Simulation summary

r2SCAN, with a core hole predicts that Al₂ZrTe₄Cl₂ in No. 164 (element: Te) has an average Te 3d5/2 core-electron binding energy (CEBE) in the core-hole approach of 573.23 eV and a largest Te 3d5/2 core-level shift between any two sites of 2.28 eV.